formula, symmetry, system, functional, remark, HSE06-BTE ⟨κ_l⟩ at room temperature [W m-1 K-1], LTC in the most thermally resistive direction at room temperature from the phonon Boltzmann equation at the HSE06 level [W m-1 K-1], "lattice thermal conductivity anisotropy ratio κ_max/κ_min at room temperature (BTE, HSE06)"
FeAlO3, R-3, temperature: 300, Boltzmann equation in the hybrid HSE06, without scattering by spins, 15.66, 15.62, 1.01
cobalt(II) sulfide (CoS), #216, temperature: 300, Boltzmann equation in the hybrid HSE06, without scattering by spins, 87.43, 87.43, 1.00